Calculated properties

With r2SCAN+D3, we obtain for SbSeOF$_{7}$ in P1 a volume of 15 Å³ per atom.
With MS2, we obtain for a neutral Se vacancy (VSe) (site 1 of 3) in WTaSSe$_{3}$ in P3m1 (24-atom supercell) (remark: doubtful) a density of states within about 0.4 eV of the Fermi level of 0.328 states/eV per atom.